First-principles data

PBE predicts that trigonal CoPdNi (space group P-3m1) (remark: another spin order may be lower) has a magnetic moment per formula unit of 2.70 μB.